DFT results

Calculations on BaEr2Se4 (Pnma) (300 K) with r2SCAN+rVV10 yield a median vg (heat carriers, highest-κ direction) of 1.3 km/s and a median lifetime of heat-carrying phonons along the direction of highest thermal conductivity of 11 ps. With r2SCAN+rVV10, we obtain for RbHgPuTe3 (P2_1/m) a ⟨V_Bader⟩(Rb) of 29.6 Å³, a ⟨V_Bader⟩(Hg) of 26.6 Å³, a ⟨V_Bader⟩(Pu) of 23.2 Å³ and a ⟨V_Bader⟩(Te) of 46.2 Å³. With HSE, we obtain for Y2ScGaN (P4/mmm) a N(E) within ~0.4 eV of EF of 0.388 states/eV per atom. With r²SCAN, we obtain for ScIr2Si2 (I4/mmm) a N(EF) with SOC of 0.38 per eV per atom and an E_coh (SOC) of 6.25 eV per atom. With r²SCAN, we obtain for Ta5W4Ir (P4/mmm) an unscreened Drude plasma energy of 5.12 eV, a lowest of the three principal unscreened plasma energies of 4.38 eV, a plasmonic FOM (−Re ε/Im ε) at 633 nm of 0.24, an absorptance averaged over the solar spectrum in the opaque limit of 35 %, a daylight transmittance of a 10 nm film of 22 % and a spectral width of the hyperbolic regime of 0.00 eV. Calculations on BaMg3TiN4 (Cm) with r2SCAN with spin–orbit coupling yield a SOC-induced valence-band spin splitting of 8 meV and a conduction-band spin splitting of 16 meV. Calculations on ordered Sn0.75Ge0.25O2 (P-4m2) (+2% equibiaxial strain in (110)) with rigid-ion Morse (force field) yield a mean atomic volume of 12.8 Å³ per atom. With GGA-PBEsol, we obtain for Ba2CuO2Cl (R-3m) a largest normal-mode wavenumber at the simulation cell's Brillouin-zone center of 645.3 cm^-1.